With r2SCAN, we obtain for the (110) face of monoclinic Mg2Si5N8 (Cc, no. 9) a surface energy γ of 2.11 J m⁻². With PBEsol, we obtain for the (001) face of rocksalt InSe (17.4 Å slab) a surface energy γ of 0.26 J m⁻². Calculations on the (001) surface of AcI3 (P21/m) with r²SCAN+rVV10 yield a surface energy γ of 0.08 J m⁻². With r²SCAN+U, we obtain for the (001) face of monoclinic La3VO5(OH)3 (P2_1/m, no. 11) (terminated by 2 O, with OH3 beneath) a surface energy γ of 0.60 J m⁻². With r2SCAN, we obtain for the (221) face of cubic TaGe (P2_13, no. 198) a surface energy γ of 2.09 J m⁻². Calculations on the (100) surface of Fe2CrAl (Fm-3m) with r2SCAN yield a surface energy γ of 2.46 J m⁻². With r2SCAN, we obtain for the (110) face of orthorhombic Zn3Sn2O7 (Cmc2_1, no. 36) (O-terminated, with Zn beneath) a surface energy γ of 1.51 J m⁻². With r2SCAN, we obtain for the (210) surface of V8Co (I4/mmm) a surface energy γ of 2.86 J m⁻². Calculations on the (11-20) face of hexagonal MnFeGa (P6_3/mmc, no. 194) with r2SCAN yield a surface energy γ of 1.66 J m⁻². Calculations on the (11-20) face of rhombohedral ordered Ga0.6Al0.4P0.6Sb0.4 (R3m, no. 160) (4.0 Å slab) with PBEsol yield a surface energy γ of 0.52 J m⁻². Calculations on the (102) face of tetragonal LaScCo2C2 (P-4m2, no. 115) (nonmagnetic calculation) with PBEsol yield a surface energy γ of 1.64 J m⁻². With PBEsol, we obtain for the (021) face of orthorhombic Hf2TiPt3Zn3 (Cmcm, no. 63) a surface energy γ of 1.98 J m⁻². Calculations on the (001) face of orthorhombic TiPdSi (Pnma, no. 62) (14.7 Å slab) with MACE-MPA-0 (machine-learned potential) yield a surface energy γ of 2.05 J m⁻². With HSE06, we obtain for the (11-20) surface of corundum-type V2O3 (R-3c) (9.5 Å film) (remark: doubtful: it includes the strain energy of another functional's geometry) a surface energy γ of 1.60 J m⁻². Calculations on the (001) face of tetragonal Nb2V5BeSiB4 (P4/mcc, no. 124) with r2SCAN yield a surface energy γ of 3.08 J m⁻². Calculations on the (001) surface of Cs2TiSnW2O8(AsO4)2 (P1) with r2SCAN (remark: may be polar) yield a surface energy γ of 0.73 J m⁻². With r2SCAN, we obtain for the (031) face of orthorhombic BaZn2(BO3)2 (P2_12_12_1, no. 19) (remark: perhaps lowered by a distortion) a surface energy γ of 0.81 J m⁻². With r²SCAN+U, we obtain for the (01-12) surface of LiMnF3 (R3c) (remark: may be polar) a surface energy γ of 0.80 J m⁻². Calculations on the (11-26) face of rhombohedral Cu2MoBr6 (R-3, no. 148) with r²SCAN+rVV10 (remark: perhaps lowered by a distortion) yield a surface energy γ of 0.19 J m⁻². With r²SCAN+rVV10, we obtain for the (111) face of orthorhombic SrSc2Te4 (Pnma, no. 62) a surface energy γ of 0.69 J m⁻². With PBEsol, we obtain for the (11-20) face of AlB2-type USi2 (10.0 Å slab) a surface energy γ of 1.55 J m⁻². With r2SCAN, we obtain for the (21-30) face of hexagonal AuCrS2 (P6_3/mmc, no. 194) a surface energy γ of 0.74 J m⁻². Calculations on the (100) face of tetragonal Ca2TaSi6N11 (P4bm, no. 100) with r2SCAN yield a surface energy γ of 1.93 J m⁻². Calculations on the (110) face of monoclinic Mg2Si3O8 (C2/m, no. 12) (4.7 Å slab) with r2SCAN yield a surface energy γ of 1.08 J m⁻².